r2SCAN meta-GGA run on gehlenite (Ca2Al2SiO7) finished: energy separation between the two highest valence bands = 0.00 eV
r2SCAN meta-GGA run on TeSO4 in Ima2 finished: energy separation between the two highest valence bands = 0.42 eV
r2SCAN+rVV10 run on Tl6SnBr8 in R-3 finished: energy separation between the two highest valence bands = 0.47 eV
r2SCAN+rVV10 run on C20H19NO4S in P1 finished: energy separation between the two highest valence bands = 0.74 eV
r2SCAN+rVV10 run on C16H18ClNO in P-1 finished: energy separation between the two highest valence bands = 0.00 eV
r2SCAN+rVV10 run on C13H18N2O4 in Cc finished: energy separation between the two highest valence bands = 0.00 eV
r2SCAN meta-GGA run on RaBeH4 in Ama2 finished: energy separation between the two highest valence bands = 0.01 eV
r2SCAN+rVV10 run on Rb2SeI4 in I4/mmm finished: energy separation between the two highest valence bands = 0.36 eV